First-principles data

Within r²SCAN, Ca3Au4Al2 (C2/m) is found to have an abs. cross section per particle volume (small sphere in water, 400–700 nm) of 25 μm²/μm³ and an abs. cross section per particle volume (small sphere in water, 700–1350 nm) of 5.2 μm²/μm³. Within r²SCAN, LaB2C2 (P4/mbm) is found to have an abs. cross section per particle volume (small sphere in water, 400–700 nm) of 16 μm²/μm³ and an abs. cross section per particle volume (small sphere in water, 700–1350 nm) of 20 μm²/μm³. MgRhIr2B (P4/mmm) was studied in r²SCAN, where its abs. cross section per particle volume (small sphere in water, 400–700 nm) equals 12 μm²/μm³ and its abs. cross section per particle volume (small sphere in water, 700–1350 nm) equals 5.7 μm²/μm³. Hf2IrSi2 (Immm) was studied in r²SCAN, where its abs. cross section per particle volume (small sphere in water, 400–700 nm) equals 15 μm²/μm³ and its abs. cross section per particle volume (small sphere in water, 700–1350 nm) equals 4.7 μm²/μm³.